{"formula": "InAl3Sb4", "sg": "P3m1", "xc": "r²SCAN", "formation energy [eV/atom]": -0.2}
{"formula": "CsF3MnO3P", "sg": "P21", "xc": "r2SCAN+U", "formation energy [eV/atom]": -2.7}
{"formula": "Ba2Sb", "sg": "I4/mmm", "xc": "r2SCAN+rVV10", "formation energy [eV/atom]": -1.1}
{"formula": "HfZrS2Te2", "sg": "Cm", "xc": "rVV10", "formation energy [eV/atom]": -1.2}
{"formula": "Re3S6Se2V", "sg": "P3m1", "xc": "r²SCAN", "remark": "doubtful: it includes the strain energy of another functional's geometry", "formation energy [eV/atom]": -0.5}
{"formula": "Co6MnV", "sg": "P-6m2", "xc": "r2SCAN-L", "remark": "doubtful: it includes the strain energy of another functional's geometry", "formation energy [eV/atom]": 0.0}
{"formula": "NpRu2Si2", "sg": "I4/mmm", "xc": "r²SCAN", "formation energy [eV/atom]": -0.9}
{"formula": "C2Ca2Mn2N", "sg": "C2/m", "xc": "r²SCAN", "formation energy [eV/atom]": -0.4}
{"formula": "F8Na2PuSr", "sg": "I-4m2", "xc": "r2SCAN+U", "formation energy [eV/atom]": -3.7}
{"formula": "F8MoTi", "sg": "Cmmm", "xc": "r2SCAN+U+rVV10", "formation energy [eV/atom]": -3.1}
{"formula": "Na3TcF8", "sg": "Pm-3m", "xc": "r²SCAN", "formation energy [eV/atom]": -2.7}
{"formula": "Heusler Pd2SnTi", "xc": "r²SCAN", "formation energy [eV/atom]": -0.6}
{"formula": "AuPd5", "sg": "Cmmm", "xc": "r2SCAN+rVV10", "formation energy [eV/atom]": 0.0}
{"formula": "Ce4O10U", "sg": "I4/m", "xc": "r2SCAN+U", "formation energy [eV/atom]": -3.8}
{"formula": "As3Ba3In", "sg": "Pnma", "xc": "r2SCAN+rVV10", "formation energy [eV/atom]": -1.2}
{"formula": "CuO4Tc", "sg": "Cmcm", "xc": "r2SCAN+U", "formation energy [eV/atom]": -1.4}